DFT results

When ZrGeO4 (zirconium germanate) [I41/a, no. 88] is calculated with r2SCAN, the unit-cell volume (Z = 4) is 251.5 Å³.
When vanadium tungsten silicide (V2WSi6) [C222, no. 21] is calculated with PBEsol, the unit cell volume (Z = 2) is 229.7 Å³ and the volume per atom is 12.76 Å³.
We ran r2SCAN on SnPb3STe3 [Pmm2, no. 25] and found that its unit-cell volume (Z = 1) is 265.0 Å³.
When ordered Sn0.4Si0.6 [Cm, no. 8] is calculated with r2SCAN, the cell volume V is 508.1 Å³, the number of atoms in the cell is 20 and the volume per atom is 25.40 Å³.
We ran r2SCAN on Ba2CuO2(BO3) [P2/m, no. 10] and found that its unit cell volume (36 atoms) is 579.6 Å³.
We ran PET-MAD-S 1.6 (machine-learned potential) on CaIrIn2 intermetallic [Cmcm, no. 63] and found that its cell volume V is 357.9 Å³ and its number of atoms in the cell is 16.
When Cd3SnS2Se2 [P3m1, no. 156] is calculated with RPBE, the conventional cell volume is 245.6 Å³ and the number of atoms in the cell is 8.
We ran rev-vdW-DF2 on BaHI [P4/nmm] and found that its cell volume V (6 atoms) is 169.3 Å³.